HfLa2N2Se2 (I4/mmm, tetragonal) by r²SCAN -> strongest IR peak position 33 cm^-1, integrated intensity of the strongest infrared absorption band 5215 km/mol, ΣI_IR 11321 km/mol, highest infrared-active longitudinal optical mode frequency 625 cm^-1
double perovskite WMnCa2O6 by r2SCAN+U and HSE06 -> strongest IR peak position 564 cm^-1, integrated intensity of the strongest infrared absorption band 1224 km/mol, ΣI_IR 10878 km/mol, highest infrared-active longitudinal optical mode frequency 746 cm^-1